First-principles data

Q: What does r2SCAN meta-GGA give for Re2Al(110) (I4/mmm)?
A: The work function is 4.7 eV.

Q: What does r2SCAN meta-GGA give for MnPt3Si (P4/nmm)?
A: The density is 14.64 g/cm³, the energy above competing phases is 16 meV/atom, the cohesive energy is 5.74 eV/atom and the states at Fermi level is 0.25 per eV per atom.

Task: estimate the r2SCAN meta-GGA result for hcp strontium.
Answer: phonon-limited resistivity at 300 K 12 μΩ cm
In the lab, Sr (Fm-3m) shows a resistivity of 13 μΩ cm (electrical conductivity).

Q: What does r2SCAN meta-GGA give for SrFe2OSe2 (Pmmn)?
A: The calculated least direct gap is 0.67 eV.

Q: What does HSE06 hybrid DFT give for SrPb2Cl6 (P-62m)?
A: The calculated band gap is 4.1 eV.

Q: What does DFT (PBEsol) give for V2CoB (Cmcm)?
A: The net moment is 0.3 μB/atom.

Q: What does r²SCAN+U give for Ag3Ti2F14 (P-1)?
A: The density is 3.29 g/cm³ and the energy above competing phases is 33 meV/atom.

Q: What does r2SCAN meta-GGA give for LiLaN2 (Amm2)?
A: The density is 5.58 g/cm³, the cohesive energy is 4.50 eV/atom and the states at Fermi level is 0.23 per eV per atom.

Q: What does HSE06 hybrid DFT give for NiMnF6 (R-3)?
A: The calculated least direct gap is 4.51 eV and the density is 3.87 g/cm³.

Q: What does PET-MAD give for KRh2GeP (Pnma) (temperature: 1200)?
A: The mean linear thermal expansion from 300 K to 1200 K in dynamics under a universal potential is 21.3 10⁻⁶/K and the largest less least expansion among the cell's axes, from 300 K to 1200 K, in dynamics under a universal potential is 37.1 10⁻⁶/K.

Q: What does r2SCAN meta-GGA give for HfRuPdSi2 (I-4m2) (keeping the HfRuNiSi2 lattice)?
A: The density of states within about 0.2 eV of the Fermi level is 0.332 states/eV per atom.

Q: What does r2SCAN meta-GGA give for NaRuP (P4/nmm) (spin polarization neglected)?
A: The bulk modulus is 75 GPa.